Calculated properties

Within DFT-HSE06, In7Ga(AsF6)8 (R-3) is found to have a theoretical E_g of 4.67 eV.

K2ZnGeF6 (R-3) was studied in r2SCAN shifted to the HSE06 gap, where its photon energy at which the direct absorption coefficient reaches 1 μm⁻¹ equals 5.52 eV, its theoretical optical absorption onset relative to E_g equals 0.67 eV, its photon energy at which the direct absorption coefficient reaches 10 μm⁻¹ equals 5.53 eV, its direct contribution to the absorption coefficient at 589 nm equals 0.00 per μm and its η_max of an ideal 0.5 μm thick solar cell (direct transitions only) equals 0.0 %.